compound & symmetry & functional & result \\
\hline
Se3S & P3121 & HSEsol & unit cell volume 319.7 Å³; number of atoms in the cell 12 \\
Sr$_4$Ba$_3$O$_7$ & Immm & r2SCAN & unit cell volume (28 atoms) 531.4 Å³ \\
CdCs$_2$S$_2$ & I4/mmm & r2SCAN+rVV10 & unit cell volume (10 atoms) 423.1 Å³ \\
MnC6O6N2H6S2F6 & P-1 & r2SCAN+U+rVV10 & unit cell volume 337.9 Å³; number of formula units Z 1 \\